| compound | space group | method | remark | result |
|---|---|---|---|---|
| Cd4Zn3S5Te2 | R3m, no. 160 | HSE06 | - | unit cell volume (hexagonal axes) 1073 Å³; number of formula units Z 3 |
| BeAl2O4 | Pnma | r²SCAN | - | unit cell volume (28 atoms) 227.6 Å³; volume per atom 8.130 Å³ |
| Ge3SiC4 | P-6m2, no. 187 | GFN1-xTB (tight binding) | doubtful: it relaxed to a cell whose proportions differ from the given one's by over 8% | unit cell volume 147.5 Å³; number of formula units Z 1 |
| KNaHfF6 | P312, no. 149 | PBEsol | - | unit cell volume (9 atoms) 159.4 Å³; volume per atom 17.71 Å³ |
| Ag2CuAl2 | Immm, no. 71 | PET-MAD-S 1.6 (machine-learned potential) | - | unit cell volume (Z = 2) 154.5 Å³; volume per atom 15.45 Å³ |
| SiC | P-4m2 | PBEsol | - | unit cell volume (Z = 4) 83.72 Å³ |
| Ga3Al2As4Sb | R3m | GFN1-xTB (tight binding) | - | unit cell volume (hexagonal axes) 718.7 Å³; number of formula units Z 3 |
| InAl5P4As2 | P3m1, no. 156 | GFN1-xTB (tight binding) | - | unit cell volume 267.1 Å³; number of atoms in the cell 12 |
| wurtzite MnO | P63mc, no. 186 | HSE06 | - | unit cell volume 52.76 Å³; number of atoms in the cell 4 |
| Mg2GdPt9 | R-3m, no. 166 | PBEsol | - | unit cell volume (hexagonal axes, Z = 3) 623.9 Å³ |
| Zn2In2S5 | P-3m1 | LDA | - | unit cell volume (9 atoms) 166.3 Å³; volume per atom 18.47 Å³ |
| In7N2P4As | R3m, no. 160 | PET-MAD-S 1.6 (machine-learned potential) | - | unit cell volume (hexagonal axes, 42 atoms) 962.7 Å³ |